CuMo2Ti [P4mm, #99] by DFT (PBEsol) => density of states within about 0.2 eV of the Fermi energy 0.908 states/eV per atom, mean Fermi speed 2.507 10⁵ m/s
Cu7Ru [P4/mmm, #123] by DFT-LDA => density of states within about 0.2 eV of the Fermi energy 0.764 states/eV per atom